formula; symmetry; system; functional; result
cubic AuPAs; P2₁3, cubic; -; DFT-PBEsol; lowest optical phonon at the zone centre (negative if imaginary) 68.74 cm⁻¹
rhombohedral LiLaSTe; R3̄m, rhombohedral; -; DFT-r2SCAN; "lowest optical phonon at the zone centre (negative if imaginary) 53.27 cm⁻¹; mean electronic relative permittivity 5.954; long-wavelength refractive index (mean over directions) 2.440; birefringence (extraordinary less ordinary index) -0.035"
tetragonal In₄PdY₅; P4/mmm, tetragonal; -; PET-OMAD-S (machine-learned potential); lowest optical phonon at the zone centre (negative if imaginary) 38.23 cm⁻¹
trigonal IrLiRb₂I₆; P3̄m1, trigonal; at 2 gigapascals; PET-OMAD-S (machine-learned potential); lowest optical phonon at the zone centre (negative if imaginary) -25.98 cm⁻¹
La2InGe; P4/mmm; -; PET-MAD-S 1.6 (machine-learned potential); lowest optical phonon at the zone centre (negative if imaginary) 52.03 cm⁻¹
trigonal HgCd₂S₂Te; P3m1, trigonal; -; Stillinger-Weber (force field); lowest optical phonon at the zone centre (negative if imaginary) 47.37 cm⁻¹
monoclinic Cd₃MgSeSTe₂; Pm, monoclinic; -; DFT-PBEsol; lowest optical phonon at the zone centre (negative if imaginary) 30.90 cm⁻¹
rhombohedral TaLaSr₂O₆; R3̄, rhombohedral; -; DFT-PBEsol; "lowest optical phonon at the zone centre (negative if imaginary) 77.85 cm⁻¹; mean electronic relative permittivity 4.477; long-wavelength refractive index (mean over directions) 2.116; birefringence (extraordinary less ordinary index) -0.025"